DFT results

Task: estimate the r2SCAN with HSE06 band edges result for hydrogen in an interstitial position (Hᵢ) in monoclinic Cu₂GeS₃ [No. 9] (in the growth that favours it most).
Answer: formation energy in the +1 charge state with the Fermi level at the valence band maximum 1.04 eV, formation energy in the 0 charge state with the Fermi level at the valence band maximum 2.14 eV and formation energy in the -1 charge state with the Fermi level at the valence band maximum 2.61 eV